DFT results

We ran r2SCAN+rVV10 on the tin tungstate (010) surface [#52] and found that its surface semilocal electron affinity is 3.84 eV and its surface semilocal ionisation energy is 5.16 eV.